Simulation summary

compound; space group; functional; remark; result
Sn₂NiAuCu; P3m1; HSE06 hybrid DFT; -; "cell volume 88.17 Å³; number of formula units Z 1"
CuIn5; Cmmm; r2SCAN meta-GGA; -; "cell volume 279.4 Å³; number of atoms in the cell 12"
ZnBeS₂; I4̄2d; r2SCAN-L; -; cell volume (Z = 4) 268.8 Å³
Sc₂Ca₃O₇; I4/mmm; DFT (PBEsol); -; cell volume (24 atoms) 322.0 Å³
hexagonal close-packed yttrium; -; PBEsol, at 300 K with vibrations, on the crystal relaxed again in that; -; "cell volume 63.06 Å³; number of atoms in the cell 2"
IrNiSi; F-43m; PET-OMat-S (machine-learned potential); -; "cell volume 171.7 Å³; number of atoms in the cell 12"
Nd2CuIn3; P3m1; r2SCAN meta-GGA; -; cell volume (Z = 1) 152.4 Å³
IrGdSi₃; I4mm; r2SCAN meta-GGA; -; "cell volume 172.0 Å³; number of atoms in the cell 10; volume per atom 17.20 Å³"
Pt₂OsTh₃; Pnma; r2SCAN meta-GGA; -; "cell volume 608.9 Å³; number of atoms in the cell 24"
ZrCaP; P4/nmm; r2SCAN meta-GGA; -; "cell volume 132.5 Å³; number of atoms in the cell 6"
chromium diarsenide (CrAs₂); Pnnm; DFT (PBEsol); not the ground state; cell volume (Z = 2) 100.2 Å³
Pt₂BaAs; I4̄2d; HSE06 hybrid DFT; -; "cell volume 443.1 Å³; number of atoms in the cell 16"
CoFeB₂; I4̄m2; PET-OMat-S (machine-learned potential); -; "cell volume 126.5 Å³; number of formula units Z 4; volume per atom 7.904 Å³"
MgSr₂P₂; Cmc2₁; DFT (PBEsol); -; "cell volume 522.9 Å³; number of formula units Z 4"
potassium hexafluoroarsenate (KAsF₆); R3̄m; DFT (PBE); -; "cell volume (hexagonal axes) 377.5 Å³; number of atoms in the cell 24"
Al₅Ni₂Hf; I4/mmm; DFT (PBEsol); -; cell volume (Z = 2) 227.8 Å³
CuAgCl₆; R3̄; DFT (PBEsol); -; "cell volume (hexagonal axes) 523.8 Å³; number of atoms in the cell 24"
TiK₂TeO₆; R3; r2SCAN+rVV10; -; cell volume (hexagonal axes, Z = 3) 435.6 Å³
GaRbPH; P3m1; r2SCAN meta-GGA; -; "cell volume 85.35 Å³; number of atoms in the cell 4"
rock-salt magnesium sulfide; -; PBE+D3(BJ); -; "cell volume 136.8 Å³; number of atoms in the cell 8"
silica (SiO₂); Pna2₁; DFT (PBEsol); -; cell volume (Z = 4) 179.4 Å³
FeTi₅; Cmmm; DFT (PBEsol); -; "cell volume 182.2 Å³; number of formula units Z 2"
NiCu5; P-6m2; r2SCAN+rVV10; -; cell volume (Z = 1) 66.64 Å³
Ir₂ZrSiGe; I4mm; PET-MAD-S 1.6 (machine-learned potential); -; "cell volume 482.0 Å³; number of formula units Z 6"